Simulation summary

Formula; Space group; System; Functional; Density of states N(E) averaged over approximately EF ± 0.4 eV [states/eV per atom]
Ni₆Lu₂YCa₃; Cmmm, #65; at the lattice parameters of Ca₃YLu₂Rh₆; BEEF-vdW; 0.602